{"formula": "tantalum monosulfide", "sg": "P6̄m2", "xc": "PET-OMAD-S (machine-learned potential)", "cell volume V [Å³]": 30.02, "number of atoms in the cell": 2, "volume per atom [Å³]": 15.01}
{"formula": "layered perovskite distrontium titanate", "xc": "vdW-DF-C09", "cell volume V (14 atoms) [Å³]": 187.6, "volume per atom [Å³]": 13.40}
{"formula": "Ba3AlN3", "sg": "P-1", "xc": "HSE06", "cell volume V [Å³]": 297.1, "number of formula units Z": 2}
{"formula": "AlInTi₄C₂", "sg": "P6̄m2", "xc": "PET-OMAD-S (machine-learned potential)", "cell volume V [Å³]": 113.1, "number of formula units Z": 1}
{"formula": "Zn₂MgSrRb₄F₁₂", "sg": "I4/mmm", "xc": "PBE+D4", "cell volume V [Å³]": 645.6, "number of atoms in the cell": 40, "volume per atom [Å³]": 16.14}
{"formula": "calcium yttrium aluminate", "sg": "I4mm", "xc": "r2SCAN", "cell volume V (14 atoms) [Å³]": 156.2}
{"formula": "In3GaAs4", "sg": "Amm2", "xc": "r2SCAN", "cell volume V [Å³]": 455.8, "number of formula units Z": 2}
{"formula": "ZrNbMoP3", "sg": "R3", "xc": "r2SCAN", "cell volume V (hexagonal axes, Z = 3) [Å³]": 293.1}
{"formula": "WTa₂Si₂", "sg": "P4/mbm", "xc": "LDA", "cell volume V (10 atoms) [Å³]": 147.3}
{"formula": "MoHf₃C₄", "sg": "Pm3̄m", "xc": "PBEsol", "cell volume V [Å³]": 93.09, "number of formula units Z": 1}
{"formula": "FeB-type LaSi", "sg": "Pnma", "xc": "MACE-MPA-0 (machine-learned potential)", "cell volume V [Å³]": 201.4, "number of formula units Z": 4, "volume per atom [Å³]": 25.18}
{"formula": "YNa₂CsCl₆", "sg": "R3", "xc": "HSE06", "cell volume V (hexagonal axes, 30 atoms) [Å³]": 912.0}
{"formula": "Ga₃InSb₄", "sg": "R3m", "xc": "PBEsol", "cell volume V (hexagonal axes) [Å³]": 720.9, "number of atoms in the cell": 24}
{"formula": "Zn₂GeS₄", "sg": "I4̄2m", "xc": "PET-MAD-S 1.6 (machine-learned potential)", "cell volume V [Å³]": 297.8, "number of atoms in the cell": 14}
{"formula": "HgInAu₄Ag₂Mg₄", "sg": "P2/m", "xc": "r2SCAN", "cell volume V (12 atoms) [Å³]": 219.6}
{"formula": "C12H8N4O2", "sg": "C2/m", "xc": "SevenNet-l3i5+D3(BJ) (machine-learned potential)", "cell volume V [Å³]": 510.6, "number of atoms in the cell": 52, "volume per atom [Å³]": 9.818}
{"formula": "Ca₂SrBaTe₈", "sg": "P422", "xc": "r2SCAN", "cell volume V [Å³]": 413.6, "number of formula units Z": 1, "volume per atom [Å³]": 34.46}
{"formula": "Mn₂CaO₄ marokite", "xc": "r2SCAN", "cell volume V [Å³]": 303.8, "number of formula units Z": 4}
{"formula": "FeNa₄O₃", "sg": "Cc", "xc": "PET-OMat-S (machine-learned potential)", "cell volume V [Å³]": 495.0, "number of atoms in the cell": 32}
{"formula": "body-centered cubic vanadium metal", "xc": "MEAM (force field)", "cell volume V [Å³]": 27.00, "number of atoms in the cell": 2}
{"formula": "TaVCo6", "sg": "P-6m2", "xc": "SevenNet-l3i5 (machine-learned potential)", "cell volume V [Å³]": 91.98, "number of formula units Z": 1, "volume per atom [Å³]": 11.50}
{"formula": "K₃TeS₂", "sg": "P6̄2m", "xc": "r²SCAN+rVV10", "cell volume V (Z = 2) [Å³]": 410.3}
{"formula": "Co₂LuLaSi₂", "sg": "Imma", "xc": "MACE-MPA-0 (machine-learned potential)", "remark": "doubtful: it relaxed to a cell whose proportions differ from the given one's by over 8%", "cell volume V (Z = 4) [Å³]": 435.6, "volume per atom [Å³]": 18.15}
{"formula": "antifluorite potassium chlorostannate", "xc": "MACE-MPA-0+D3(BJ) (machine-learned potential)", "cell volume V (36 atoms) [Å³]": 983.6}